DFT results

| formula | space group | case | functional | remark | result |
|---|---|---|---|---|---|
| Sn3Se4 | #12 | - | r2SCAN+rVV10 | - | colour CIELAB (L*) 68; colour CIELAB (a*) -4; colour CIELAB (b*) -4; colour CIELAB (C*) 5 |
| alpha-quartz SiO2 | P3221 | C on O's site next to Mg on Si's site | DFT-r2SCAN | C_O–Mg_Si(+2) has rearranged away from the named sites; C_O–Mg_Si(+2) may not be converged; C_O–Mg_Si(+1) may not be converged | transition level above valence band (+2/+1) 2.14 eV |